DFT results

* orthorhombic In₄Se₃ (tetraindium triselenide) (No. 58), conduction electrons: HSE06 with spin–orbit coupling peak relaxation-time-normalized power factor at 300 K with S at least 100 μV K⁻¹ in absolute value 2.0 ×10¹⁰ W/(m K² s), peak relaxation-time-normalized power factor at 600 K with S at least 100 μV K⁻¹ in absolute value 9.7 ×10¹⁰ W/(m K² s)
* triclinic BaGa₂GeSe₆ (BGGSe) (No. 1), positive charge carriers (holes): r2SCAN with spin–orbit coupling largest ratio of power factor to scattering time at 300 K 15 ×10¹⁰ W/(m K² s), largest ratio of power factor to scattering time at 600 K 27 ×10¹⁰ W/(m K² s), largest ratio of power factor to scattering time at 900 K 32 ×10¹⁰ W/(m K² s)
* defect chalcopyrite HgAl₂Se₄ (No. 82), positive charge carriers (holes): r2SCAN with spin–orbit coupling largest ratio of power factor to scattering time at 300 K 22 ×10¹⁰ W/(m K² s), largest ratio of power factor to scattering time at 600 K 39 ×10¹⁰ W/(m K² s), largest ratio of power factor to scattering time at 900 K 44 ×10¹⁰ W/(m K² s)
* triclinic BaZnSi₃O₈ (No. 2), positive charge carriers (holes): r2SCAN with spin–orbit coupling (remark: The holes are so heavy that they may hop rather than move in bands, which the calculation assumes) largest ratio of power factor to scattering time at 300 K 4.9 ×10¹⁰ W/(m K² s), largest ratio of power factor to scattering time at 600 K 5.5 ×10¹⁰ W/(m K² s), largest ratio of power factor to scattering time at 900 K 5.2 ×10¹⁰ W/(m K² s)
* SrLa2O4 (Fd-3m), holes: HSE06 with spin–orbit coupling largest ratio of power factor to scattering time at 300 K 19 ×10¹⁰ W/(m K² s), largest ratio of power factor to scattering time at 600 K 20 ×10¹⁰ W/(m K² s), largest ratio of power factor to scattering time at 900 K 19 ×10¹⁰ W/(m K² s)
* AgAlGeTe4 (I-4), electrons: HSE06 with spin–orbit coupling peak relaxation-time-normalized power factor at 600 K with S at least 100 μV K⁻¹ in absolute value 6.7 ×10¹⁰ W/(m K² s), peak relaxation-time-normalized power factor at 900 K with S at least 100 μV K⁻¹ in absolute value 13 ×10¹⁰ W/(m K² s)
* ZB gallium arsenide, conduction electrons: r2SCAN with spin–orbit coupling largest ratio of power factor to scattering time at 300 K 11 ×10¹⁰ W/(m K² s), largest ratio of power factor to scattering time at 600 K 36 ×10¹⁰ W/(m K² s), largest ratio of power factor to scattering time at 900 K 71 ×10¹⁰ W/(m K² s)
* Zr2RuPtSb2 (I-42d), holes: HSE06 with spin–orbit coupling largest ratio of power factor to scattering time at 300 K 20 ×10¹⁰ W/(m K² s), largest ratio of power factor to scattering time at 600 K 53 ×10¹⁰ W/(m K² s), largest ratio of power factor to scattering time at 900 K 78 ×10¹⁰ W/(m K² s)